First-principles data

compound; space group; theory; volume [Å³ per atom]
Sc₆RhZn₃; No. 11; r²SCAN; 19.2
Li₃AtBr₂; No. 9; r2SCAN+rVV10; 27.8
C14H8N6Ni2; C2/c; r2SCAN+rVV10; 10.5
Na₂CrMoO₄; No. 10; r2SCAN+U; 11.0